First-principles data

TaSi5C6 [P3m1] by PBEsol => unit-cell volume (12 atoms) 132.4 Å³, volume per atom 11.04 Å³
Al5Mo [P6_322] by EAM (force field) => cell volume V (12 atoms) 204.5 Å³, volume per atom 17.04 Å³
Cs2AgBiBr6 [Fm-3m] by r2SCAN => cell volume (Z = 4) 1461 Å³
OsFeTiSi [F-43m] by r2SCAN => volume of the unit cell 200.6 Å³, number of atoms in the cell 16